HSE06 + spin-orbit coupling run on Ca3As2P in P-62m, No. 189, electron carriers finished: max. power factor/τ (T = 300 K) = 18 ×10¹⁰ W/(m K² s), max. power factor/τ (T = 600 K) = 50 ×10¹⁰ W/(m K² s), max. power factor/τ (T = 900 K) = 83 ×10¹⁰ W/(m K² s)
r2SCAN+rVV10 run on LiAgPdBr6 in P-31c, No. 163 finished: Ag 4d PDOS per atom integrated over occupied states = 9.8, DOS-weighted average of E − E_VBM over occupied Ag 4d states = -2.71 eV, Pd 4d PDOS per atom integrated over occupied states = 8.6, DOS-weighted average of E − E_VBM over occupied Pd 4d states = -3.69 eV, Br 4p PDOS per atom integrated over occupied states = 5.4, DOS-weighted average of E − E_VBM over occupied Br 4p states = -2.14 eV
r2SCAN meta-GGA run on Dy3Si3O10F in P21/c finished: F-site Vzz = -2.61 ×10²¹ V/m², EFG asymmetry parameter η at the F site = 0.10
r2SCAN meta-GGA run on YScNiIr in F-43m, No. 216 finished: Im ε_inter at ħω = 0.5 eV = 35, Im ε_inter at ħω = 0.75 eV = 50, Im ε_inter at ħω = 1 eV = 32, Im ε_inter at ħω = 1.25 eV = 18, Im ε_inter at ħω = 1.5 eV = 12, Im ε_inter at ħω = 2 eV = 9.1
r2SCAN+rVV10 run on Pt(100) [Fm-3m]/Ni3Se2(10-11) [R32] interface finished: work per unit area to separate the interface into two free surfaces = 2.49 J m-2, shortest nearest-neighbor distance across the interface = 2.38 Å, contact potential difference V_CPD = 1.20 eV
r2SCAN meta-GGA run on DyRuGa3 in Pm-3m, No. 221 finished: ħω_p (intraband, unscreened) = 3.52 eV, lowest volume plasmon energy Ep = 16.10 eV, opaque-surface solar absorptance α_sol = 46 %, VLT (10 nm film) = 20 %, average interband ε₂ between 800 and 2500 nm = 23
r2SCAN+rVV10 run on C7H13Cl2Mo2NO6 in P-1, No. 2 finished: average QTAIM atomic volume of N = 13.2 Å^3, average QTAIM atomic volume of H = 5.6 Å^3, average QTAIM atomic volume of Mo = 10.1 Å^3, average QTAIM atomic volume of C = 10.3 Å^3, average QTAIM atomic volume of O = 14.6 Å^3, average QTAIM atomic volume of Cl = 31.0 Å^3
G0W0+BSE run on perovskite lanthanum yttriate, -2.4% biaxial strain in the (001) plane finished: BSE refractive index at 589 nm = 2.025
HSE06 + spin-orbit coupling run on Sr4Bi2S in Cmce, No. 64 finished: undoped a-axis Seebeck coefficient at room temperature = -500 μV/K, undoped a-axis Seebeck coefficient at 600 K = -329 μV/K, undoped a-axis Seebeck coefficient at 900 K = -240 μV/K, undoped thermopower at room temperature with ∇T along b = -324 μV/K, undoped thermopower at 600 K with ∇T along b = -270 μV/K, undoped thermopower at 900 K with ∇T along b = -221 μV/K
r2SCAN meta-GGA run on CeMg2H7 in P4_12_12, No. 92 finished: band gap pressure coefficient = -21.2 meV/GPa, calculated V(dE_g/dV) = 1.46 eV, calculated volume deformation potential of the minimum direct band gap = 1.08 eV, log-log slope of magnetic moment versus volume = 0.07, bulk modulus = 68.8 GPa
r2SCAN meta-GGA run on LaIrGe2 in Immm, No. 71 finished: Ge 4s PDOS per atom integrated over occupied states = 1.4, occupied Ge 4s band centre relative to EF = -8.63 eV, Ge 4p PDOS per atom integrated over occupied states = 2.7, occupied Ge 4p band centre relative to EF = -3.04 eV
r2SCAN meta-GGA run on AgPtRhO4 in Imma, No. 74 finished: frequency of the highest phonon mode = 631 cm-1, highest LO phonon frequency at Γ = 631 cm-1, average phonon frequency = 365 cm-1, Debye characteristic temperature from the first moment of the phonon spectrum = 700 K, largest frequency gap in the phonon band structure = 84 cm-1, zero-point vibrational energy = 67.8 meV/atom
r2SCAN+rVV10 run on RbNa2Au3As2 in R-3m, No. 166 finished: shear modulus G = 16.8 GPa, modulus of elasticity in tension = 43.7 GPa, ν = 0.30, mass per unit volume = 7.53 g/cm³, bulk modulus = 36.2 GPa, universal anisotropy = 0.72
r2SCAN+rVV10 run on (H5O2)(BF4) in P2_1/c, No. 14 finished: 11 component of the elastic stiffness tensor in Voigt notation = 38.5 GPa, 12 component of the elastic stiffness tensor in Voigt notation = 7.7 GPa, 13 component of the elastic stiffness tensor in Voigt notation = 18.1 GPa, 22 component of the elastic stiffness tensor in Voigt notation = 35.2 GPa, 23 component of the elastic stiffness tensor in Voigt notation = 11.1 GPa, 33 component of the elastic stiffness tensor in Voigt notation = 39.2 GPa
r2SCAN meta-GGA run on La2Ni2Zn in Immm, No. 71 finished: room-temperature resistivity = 78.0 μΩ·cm
RPA+ on HSE06's orbitals run on bixbyite indium sesquioxide, interstitial B (B_i) diffusion, +3 charge state (remark: this method missed its lab check) finished: migration energy barrier for 3D percolation = 1.88 eV
r2SCAN+rVV10 run on (NH4)2PtBr6 in Fm-3m, No. 225 finished: convex hull distance ΔE_hull = 0.0 meV/atom, E_coh = 3.10 eV atom⁻¹, mass per unit volume = 4.36 g/cm³, E_form (SOC) = -0.552 eV atom⁻¹; vs experimental value: density = 4.265 g/cm³ (cubic, 298 K)
r2SCAN+rVV10 run on melt-quenched amorphous 45.1ZrO2·22La2O3·32.9HfO2 (remark: a learned potential made the glass) finished: Cahill minimum lattice thermal conductivity at room temperature = 0.87 W/(m K), high-temperature limit of the Cahill-Pohl minimum thermal conductivity = 0.97 W/(m K), longitudinal acoustic (LA) sound velocity vLA = 5.07 km s⁻¹, shear wave speed = 2.50 km s⁻¹
GGA-PBEsol run on RbScO2 in R-3m, No. 166 (remark: without LO-TO splitting) finished: top zone-centre optical mode = 513 cm-1
r2SCAN meta-GGA run on Pt2Si contact on c-BN(001) finished: interfacial energy = 4.25 J m-2
SG4 run on PdAl in Cmcm finished: calculated Eg = 0.00 eV
r2SCAN meta-GGA run on Y2Au3Ga4Al in P-4m2, No. 115 finished: Ga 4p PDOS per atom integrated over occupied states = 2.5, occupied Ga 4p band centre relative to EF = -3.38 eV, Al 3p PDOS per atom integrated over occupied states = 2.2, occupied Al 3p band centre relative to EF = -4.08 eV
r2SCAN meta-GGA run on NaNb13O33 in C2/m, No. 12 finished: enthalpy of formation = -2.87 eV atom⁻¹
r2SCAN meta-GGA run on a-Fe50Co40B10 (remark: a learned potential made the glass; some cells are partly ordered; this method failed its lab check) finished: vibrational contribution to the thermal conductivity at room temperature = 0.97 W/(m K)
HSE06 hybrid DFT run on cubic yttrium(III) oxide, Zn incorporated on the Y sublattice (remark: the host may rearrange around Zn_Y(+1)) finished: total magnetisation (charge state +1) = 2 Bohr magnetons
GFN1-xTB (tight binding) run on ordered Ga0.8In0.2As in I-4m2, No. 119 finished: elastic tensor component C44 = 29.71 GPa, Poisson's ratio (Hill) = 0.311, HV (empirical estimate) = 3.855 GPa, polycrystalline longitudinal elastic wave velocity vl = 4.208 km s⁻¹, shear sound speed (polycrystalline) = 2.203 km s⁻¹, Debye temperature from elastic wave velocities = 253.4 K
r2SCAN meta-GGA run on ZrNbGe2Sb2 in P4mm, No. 99 finished: real part of the dielectric constant at a wavelength of 633 nm = 21, Im(ε) at 633 nm = 20
r2SCAN meta-GGA run on NaAlP2S6 in Fdd2, No. 43 finished: Na-site Vzz = -0.41 ×10²¹ V/m², EFG asymmetry parameter η at the Na site = 0.32, magnitude of e²qQ/h at the Na site = 1.02 MHz, position of the highest-frequency peak in the sodium NQR spectrum = 0.518 MHz, Al-site Vzz = -0.30 ×10²¹ V/m², EFG asymmetry parameter η at the Al site = 0.60
r2SCAN with HSE06 band edges run on Sr2Bi2O2S3 in C2/m, No. 12, Sr on the Bi site, in the growth that favours it most finished: formation energy (charge 0, Fermi level at VBM) = 1.80 eV, formation energy (charge -1, Fermi level at VBM) = 1.81 eV
r2SCAN meta-GGA run on PaFeAl2 in Cmcm, No. 63 finished: percentage of the positive CTE contribution offset by negative-Grüneisen modes at room temperature (r2SCAN) = 0.00 %, mean linear thermal expansion coefficient at room temperature within the full quasi-harmonic approximation (r2SCAN) = 9.5 10⁻⁶/K
r2SCAN meta-GGA run on LaLuO2 in R-3m, No. 166 finished: Im ε_inter at ħω = 3 eV = 2.6, Im ε_inter at ħω = 5 eV = 1.6
r2SCAN meta-GGA run on MgAg12Al3 in P4/mmm, No. 123 finished: reflection dip wavelength λ_dip = 430 nm, minimum reflectance of the dip = 53 %